First-principles data

CsLi2Br3 (Immm); r2SCAN+rVV10; hydrostatic pressure coefficient of the energy gap 158 meV/GPa; computed band gap volume deformation potential -3.29 eV; computed volume deformation potential of the minimum direct band gap -3.29 eV; bulk modulus B 20.8 GPa
Ni2SrSi (Pmmn); r2SCAN; relative increase in electrical resistivity with temperature at room temperature 0.38 % per K; volume resistivity at 77 K 1.4 μΩ·cm; lowest 8 nm nanowire resistivity among the three axes at room temperature 12 μΩ·cm; current-weighted electron mean free path at room temperature 17 nm; transport relaxation time τ_tr (Drude model, 300 K) 28 fs; electronic contribution to the thermal conductivity at room temperature (Wiedemann–Franz law) 70 W m⁻¹ K⁻¹
amorphous Al2O3-HfO2-SiO2 (molar ratio 61.3:24.2:14.5); r2SCAN+rVV10 (remark: a learned potential made the glass; this method failed its lab check; its conductivities tend to be low); Allen–Feldman thermal conductivity κ_AF at T = 600 K 1.42 W m⁻¹ K⁻¹
Sc2La3Ge3 (P63/mcm); r2SCAN; worst-axis ρ_0λ 46.1 ×10⁻¹⁶ Ω m²; current spin polarisation P 18 %